{"compound": "Sr3V1.75Ti0.25O7", "space_group": "I4/mmm", "system": "random alloy", "method": "r2SCAN+U", "average sphere-integrated spin moment magnitude per V atom [Bohr magnetons]": 0.73}
{"compound": "Fe0.75Cu2.25Sn", "space_group": "P63/mmc", "system": "random alloy", "method": "r²SCAN", "average sphere-integrated spin moment magnitude per Fe atom [Bohr magnetons]": 2.82}
{"compound": "CaV0.75Zr0.25O3", "space_group": "Pnma", "system": "random alloy", "method": "r2SCAN+U", "average sphere-integrated spin moment magnitude per V atom [Bohr magnetons]": 0.76}
{"compound": "In2V0.25Ti0.75O5", "space_group": "Pnma", "system": "disordered solid solution", "method": "r2SCAN+U", "average sphere-integrated spin moment magnitude per V atom [Bohr magnetons]": 0.74}
{"compound": "Zn(V0.875Al0.125)2O4", "space_group": "I4_1/a", "system": "disordered solid solution", "method": "r2SCAN+U", "average sphere-integrated spin moment magnitude per V atom [Bohr magnetons]": 1.50}